Computed values

compound; functional; remark; result
cubic GaAs(110) with a 1:2 ordered perovskite Ba3MgNb2O9(11-20) overlayer; r2SCAN+rVV10; -; "work of separation 0.95 J/m²; shortest distance across 1.95 Å; interface dipole -1.55 eV"
orthorhombic GeAsSe(001) with a cubic SrSe(100) overlayer; r2SCAN+rVV10; -; "work of separation 0.315 J/m²; shortest distance across 3.35 Å; interface dipole -0.402 eV"
Ta(110) on HfSiO4(100) (zircon structure); r2SCAN+rVV10; this method failed its lab check; "work of separation 1.77 J/m²; work of adhesion (at most twice the metal's surface energy) 1.77 J/m²; contact angle 112 degrees"
orthorhombic CsPbBr3(010) with a tetragonal Pb2ZrTiO6(110) [perovskite (100)] overlayer; r2SCAN+rVV10; -; "work of separation 0.951 J/m²; shortest distance across 2.59 Å; interface dipole -1.20 eV"
orthorhombic AgCuS(110) with a cubic TmMg(110) overlayer; r2SCAN+rVV10; this method failed a lab check: work of separation; work of separation 2.38 J/m²
orthorhombic ZnSiN2(010) with a monoclinic La2Si2O7(011) overlayer; r2SCAN+rVV10; -; "work of separation 1.22 J/m²; shortest distance across 1.90 Å; interface dipole -3.00 eV"
R-3m Sb2Te3(0001) on P63/mmc MoS2(0001); r2SCAN+rVV10; -; "work of separation 0.283 J/m²; shortest distance across 3.57 Å; interface dipole -0.149 eV"
cubic PbSe(100) with a cubic CdS(110) overlayer; r2SCAN+rVV10; -; "work of separation 0.39 J/m²; shortest distance across 2.86 Å; interface dipole 0.75 eV"
cubic RbGeI3(100) with a tetragonal CoPt(001) overlayer; r2SCAN+rVV10; this method failed a lab check: work of separation; work of separation 1.25 J/m²
hexagonal MoSe2(0001) with an orthorhombic NiFe2O4(011) [spinel (111)] overlayer; r2SCAN+rVV10; -; "work of separation 0.388 J/m²; shortest distance across 3.09 Å"
trigonal CaSb2O6(11-20) with a cubic CaF2(111) overlayer; r2SCAN+rVV10; -; "work of separation 1.27 J/m²; shortest distance across 2.00 Å; interface dipole -1.52 eV"
tetragonal AlInP2(100) [zincblende (110)] with a fcc Pt(110) overlayer; r2SCAN+rVV10; this method failed a lab check: work of separation; work of separation 3.81 J/m²
Pt(111) in contact with quartz-type GeO2(0001); r2SCAN+rVV10; this method failed a lab check: a work of adhesion's change between two substrates; "work of separation 0.47 J/m²; work of adhesion (at most twice the metal's surface energy) 0.47 J/m²; contact angle 141 degrees"
W(110) in contact with TaB(101); r2SCAN+rVV10; -; "work of separation 4.75 J/m²; work of adhesion (at most twice the metal's surface energy) 4.75 J/m²; contact angle 78 degrees; spacing 1.84 Å"
Sn(100) on HfSiO4(100) (zircon structure); r2SCAN+rVV10; this method failed a lab check: a work of adhesion's change between two substrates; "work of separation 0.70 J/m²; work of adhesion (at most twice the metal's surface energy) 0.70 J/m²; contact angle 80 degrees"
orthorhombic CaNb2O4(010) with a hexagonal V2AlC(0001) overlayer; r2SCAN+rVV10; this method failed a lab check: work of separation; work of separation 1.13 J/m²